Computed values

At the DFT-r2SCAN level, calcium tin nitride (CaSnN2) (R-3m, No. 166) shows a unit cell volume (hexagonal axes) of 232.3 Å³ and a number of formula units Z of 3.
At the DFT-r2SCAN level, the Ca-Cu-In compound Ca8CuIn2 (C2/m, No. 12) shows a cell volume of 711.0 Å³, a number of atoms in the cell of 22 and a volume per atom of 32.32 Å³.